[LDA] TiSi in Cmmm, (100) surface, 9.0 Å film (remark: doubtful: it includes the strain energy of another functional's geometry): specific surface energy = 1.94 J/m²
[PBEsol] AgAuBa in No. 187: logarithmically averaged phonon energy ħω_log = 6.2 meV, product λ⟨ω²⟩ of EPC constant and mean square phonon frequency = 15 meV²